{"compound": "glassy O-Si-N (36.4 at.% Si and 18.2 at.% N, balance O)", "system": "Br-on-O substitution, average over sites", "method": "r2SCAN meta-GGA", "remark": "the same calculation in HSE06 failed its lab check in oxides; a learned potential made the glass", "transition level above valence band (+1/0) [eV]": 2.04, "transition level above valence band (0/-1) [eV]": 1.55, "transition level above valence band (+1/-1) [eV]": 1.80}
{"compound": "ordered Mg0.8Cd0.2S", "space_group": "I-4m2", "system": "Al-on-Mg substitution, 4e (0, 0, 0.4)", "method": "r2SCAN with HSE06 band edges", "transition level above valence band (+1/0) [eV]": 3.65, "transition level below conduction band (+1/0) [eV]": 0.09}
{"compound": "Al2Ca3P4", "space_group": "C2/c", "system": "vacancy on the P sublattice, frac. coords [0.16, 0.09, 0.94], Wyckoff symbol 8f", "method": "DD-RSH-CAM", "transition level above valence band (+3/+2) [eV]": 0.17, "transition level below conduction band (+3/+2) [eV]": 1.95, "transition level above valence band (+2/+1) [eV]": 0.24, "transition level below conduction band (+2/+1) [eV]": 1.88, "transition level above valence band (+1/0) [eV]": 1.54, "transition level below conduction band (+1/0) [eV]": 0.58}
{"compound": "CoBO3", "space_group": "R-3c", "system": "vacancy on the O sublattice", "method": "HSE06 hybrid DFT", "transition level above valence band (+1/0) [eV]": 2.12, "transition level below conduction band (+1/0) [eV]": 1.15, "transition level above valence band (0/-1) [eV]": 2.32, "transition level below conduction band (0/-1) [eV]": 0.94}
{"compound": "cubic diamond (C)", "system": "Ag on a lattice site", "method": "DD-RSH-CAM", "transition level above valence band (+2/+1) [eV]": 0.60, "transition level below conduction band (+2/+1) [eV]": 4.97, "transition level above valence band (-1/-2) [eV]": 4.63, "transition level below conduction band (-1/-2) [eV]": 0.94}
{"compound": "Be3ZnTe4", "space_group": "P-43m", "system": "Zn on the Te site", "method": "r2SCAN with HSE06 band edges", "transition level above valence band (-1/-2) [eV]": 2.50, "transition level below conduction band (-1/-2) [eV]": 0.22}
{"compound": "IrRhTi2As2", "space_group": "Pm", "system": "vacancy on the As sublattice, Wyckoff position 1b at (0.12, 0.5, 0.88)", "method": "HSE06 hybrid DFT", "remark": "further charges may be stable", "transition level above valence band (+1/0) [eV]": 0.64, "transition level below conduction band (+1/0) [eV]": 1.08, "transition level above valence band (0/-1) [eV]": 0.86, "transition level below conduction band (0/-1) [eV]": 0.86, "transition level above valence band (-1/-2) [eV]": 0.93, "transition level below conduction band (-1/-2) [eV]": 0.80}
{"compound": "Y2WO6", "space_group": "P212121", "system": "F on O's site, site 4a at 0.08 0.84 0.03", "method": "HSE06 hybrid DFT", "transition level above valence band (+1/0) [eV]": 3.96, "transition level below conduction band (+1/0) [eV]": 1.03}
{"compound": "Ga5Bi3O12", "space_group": "Ia-3d", "system": "Ga on the Bi site", "method": "HSE06 hybrid DFT", "remark": "further charges may be stable", "transition level above valence band (0/-2) [eV]": 3.23, "transition level below conduction band (0/-2) [eV]": 1.18}
{"compound": "monoclinic As2Se3", "space_group": "P21/c", "system": "Ru at an interstitial site", "method": "DD-RSH-CAM", "transition level above valence band (+2/+1) [eV]": 1.03, "transition level below conduction band (+2/+1) [eV]": 1.21, "transition level above valence band (-1/-2) [eV]": 1.54, "transition level below conduction band (-1/-2) [eV]": 0.70}
{"compound": "Cd2HgSe3", "space_group": "Cc", "system": "In-on-Cd substitution, crystallographic site 4a located at 0.5, 0.08, 0.5", "method": "DD-RSH-CAM", "transition level above valence band (+1/0) [eV]": 1.27, "transition level below conduction band (+1/0) [eV]": 0.00}
{"compound": "Al2SiTe", "space_group": "I-42d", "system": "vacancy on the Si sublattice", "method": "HSE06 hybrid DFT", "remark": "further charges may be stable", "transition level above valence band (+2/0) [eV]": 0.31, "transition level below conduction band (+2/0) [eV]": 1.27, "transition level above valence band (0/-2) [eV]": 1.21, "transition level below conduction band (0/-2) [eV]": 0.37}
{"compound": "Mg3As2", "space_group": "Ia-3", "system": "Al-on-Mg substitution", "method": "HSE06 hybrid DFT", "transition level above valence band (+1/0) [eV]": 2.02, "transition level below conduction band (+1/0) [eV]": 0.03}
{"compound": "Sc2BaTe4", "space_group": "Pnma", "system": "I-on-Te substitution, Wyck. 4c, x/a = 0.3, y/b = 0.25, z/c = 0.85", "method": "r2SCAN+rVV10 with HSE06 band edges", "transition level above valence band (+1/0) [eV]": 1.02, "transition level below conduction band (+1/0) [eV]": 0.02}
{"compound": "alpha-Al2O3", "space_group": "R-3c", "system": "F on O's site next to Ge on Al's site", "method": "r2SCAN meta-GGA", "remark": "some electrons of F_O–Ge_Al(-3) may be the host's own", "transition level above valence band (0/-3) [eV]": 6.57}
{"compound": "ordered Ga0.25Al0.75N", "space_group": "Cm", "system": "vacancy on the Al sublattice, crystallographic site 2a located at 0.75, 0, 0.08", "method": "r2SCAN with HSE06 band edges", "transition level above valence band (-2/-3) [eV]": 3.08, "transition level below conduction band (-2/-3) [eV]": 1.81}
{"compound": "Cu2CdSnSe2S2", "space_group": "Fmm2", "system": "Sn vacancy", "method": "r2SCAN with HSE06 band edges", "transition level above valence band (+2/+1) [eV]": 0.29, "transition level below conduction band (+2/+1) [eV]": 0.57, "transition level above valence band (+1/0) [eV]": 0.65, "transition level below conduction band (+1/0) [eV]": 0.21}
{"compound": "CsAsSe2", "space_group": "Pbca", "system": "P-on-Se substitution, Wyck. 8c, x/a = 0.02, y/b = 0.63, z/c = 0.72", "method": "r2SCAN+rVV10 with HSE06 band edges", "remark": "further charges may be stable", "transition level above valence band (0/-1) [eV]": 0.94, "transition level below conduction band (0/-1) [eV]": 1.06}
{"compound": "α-AlCaF5", "space_group": "C2/c", "system": "H at an interstitial site", "method": "DD-RSH-CAM", "transition level above valence band (+1/-1) [eV]": 10.03, "transition level below conduction band (+1/-1) [eV]": 4.34}
{"compound": "GaMg2CuS4", "space_group": "I-42m", "system": "vacancy on the Ga sublattice", "method": "HSE06 hybrid DFT", "transition level above valence band (-2/-3) [eV]": 2.05, "transition level below conduction band (-2/-3) [eV]": 0.91}
{"compound": "BaSi2P2", "space_group": "P42mc", "system": "C-on-P substitution", "method": "HSE06 hybrid DFT", "transition level above valence band (0/-1) [eV]": 0.19, "transition level below conduction band (0/-1) [eV]": 1.15}
{"compound": "ZnMg5O6", "space_group": "C2/m", "system": "Co-on-Mg substitution, crystallographic site 2a located at 0, 0, 0", "method": "r2SCAN with HSE06 band edges", "remark": "further charges may be stable", "transition level above valence band (+2/+1) [eV]": 0.74, "transition level below conduction band (+2/+1) [eV]": 4.76, "transition level above valence band (+1/0) [eV]": 2.34, "transition level below conduction band (+1/0) [eV]": 3.16, "transition level above valence band (0/-1) [eV]": 4.45, "transition level below conduction band (0/-1) [eV]": 1.06}
{"compound": "CaMgGe", "space_group": "Pnma", "system": "Li on Mg's site", "method": "r2SCAN with HSE06 band edges", "remark": "Its formation energy is below zero at every Fermi level, so either the crystal takes up this defect in bulk, or a competing phase that would limit it isn't listed", "transition level above valence band (0/-1) [eV]": 0.01, "transition level below conduction band (0/-1) [eV]": 0.28}
{"compound": "diamond cubic Si", "system": "complex of a Si self-interstitial and As on a lattice site", "method": "HSE06 hybrid DFT", "transition level above valence band (+3/+1) [eV]": 0.15, "transition level below conduction band (+3/+1) [eV]": 0.99}
{"compound": "BaCa(CO3)2", "space_group": "P321", "system": "K on Ba's site", "method": "r2SCAN with HSE06 band edges", "remark": "further charges may be stable", "transition level above valence band (0/-1) [eV]": 1.57, "transition level below conduction band (0/-1) [eV]": 4.53}
{"compound": "Be3SrO4", "space_group": "P-62c", "system": "Li-on-Sr substitution", "method": "HSE06 hybrid DFT", "remark": "further charges may be stable", "transition level above valence band (+1/0) [eV]": 0.34, "transition level below conduction band (+1/0) [eV]": 5.39, "transition level above valence band (0/-1) [eV]": 0.91, "transition level below conduction band (0/-1) [eV]": 4.81}
{"compound": "glassy O-Si (33.3 at.% Si, balance O)", "system": "F at an interstitial site, average over sites", "method": "r2SCAN meta-GGA", "remark": "the same calculation in HSE06 failed its lab check; a learned potential made the glass", "transition level above valence band (0/-1) [eV]": 1.77}
{"compound": "Ca2SrO3", "space_group": "P-3m1", "system": "N-on-O substitution, Wyckoff position 1b at (0, 0, 0.5)", "method": "HSE06 hybrid DFT", "remark": "further charges may be stable", "transition level above valence band (+1/0) [eV]": 1.09, "transition level below conduction band (+1/0) [eV]": 3.91, "transition level above valence band (0/-1) [eV]": 2.53, "transition level below conduction band (0/-1) [eV]": 2.47}
{"compound": "PtOF2", "space_group": "Pca21", "system": "Cl on O's site", "method": "HSE06 hybrid DFT", "remark": "further charges may be stable", "transition level above valence band (+1/0) [eV]": 1.62, "transition level below conduction band (+1/0) [eV]": 0.79}
{"compound": "AlBa3F9", "space_group": "Pnma", "system": "F self-interstitial", "method": "r2SCAN with HSE06 band edges", "transition level above valence band (+1/0) [eV]": 0.80, "transition level below conduction band (+1/0) [eV]": 8.15, "transition level above valence band (0/-1) [eV]": 2.23, "transition level below conduction band (0/-1) [eV]": 6.72}
{"compound": "Sr2SmSbO6", "space_group": "P21/c", "system": "N on O's site, site 4e at 0.27 0.69 0.04", "method": "r2SCAN with HSE06 band edges", "remark": "4f levels left out", "transition level above valence band (+3/+2) [eV]": 0.47, "transition level below conduction band (+3/+2) [eV]": 5.16, "transition level above valence band (+2/+1) [eV]": 1.38, "transition level below conduction band (+2/+1) [eV]": 4.25, "transition level above valence band (+1/0) [eV]": 1.50, "transition level below conduction band (+1/0) [eV]": 4.13}
{"compound": "h-BN", "system": "Ge-on-B substitution", "method": "r2SCAN+rVV10 with HSE06 band edges", "remark": "The perfect crystal gains by a distortion that a defect or a carrier set off in another calculation, so it is probably unstable at 0 K, and these numbers are for the undistorted form", "transition level above valence band (+1/0) [eV]": 2.02, "transition level below conduction band (+1/0) [eV]": 2.85, "transition level above valence band (0/-1) [eV]": 2.85, "transition level below conduction band (0/-1) [eV]": 2.02}